| Formula | Symmetry | Theory | Result |
|---|---|---|---|
| γ-GaSe | R3m | LDA | cell volume V (hexagonal axes) 285.7 Å³; number of atoms in the cell 12 |
| Zr13Se24 | No. 148 | r2SCAN+rVV10 | cell volume (hexagonal axes, 111 atoms) 2779 Å³ |
| Bi6Cu5O12 | P-1 | r2SCAN+U+rVV10 | volume of the unit cell (Z = 1) 354.0 Å³; volume per atom 15.39 Å³ |
| Bi2Ge3S6 | No. 160 | r2SCAN+rVV10 | cell volume V (hexagonal axes) 757.4 Å³; number of formula units Z 3 |
| PI3 | No. 148 | PBE+D3(BJ) | cell volume V (hexagonal axes) 853.3 Å³; number of formula units Z 6 |
| YBaRbSe3 | No. 12 | r2SCAN | unit cell volume 781.4 Å³; number of formula units Z 4; volume per atom 32.56 Å³ |
| LaRhO3 | R-3c | PBE | cell volume V (hexagonal axes, 30 atoms) 378.7 Å³ |
| ZnCdSb2 | No. 14 | r2SCAN | unit cell volume 429.4 Å³; number of formula units Z 4; volume per atom 26.84 Å³ |
| HfSiSe | P4/nmm | r2SCAN | cell volume V 115.7 Å³; number of formula units Z 2 |
| TiS | No. 187 | PBEsol | unit cell volume 28.62 Å³; number of atoms in the cell 2; volume per atom 14.31 Å³ |
| NbCoCl6 | No. 43 | PBE | cell volume V (Z = 8) 1773 Å³; volume per atom 27.71 Å³ |
| Cu2ZnSiSe4 | Pc | r2SCAN+rVV10 | unit cell volume (16 atoms) 333.9 Å³ |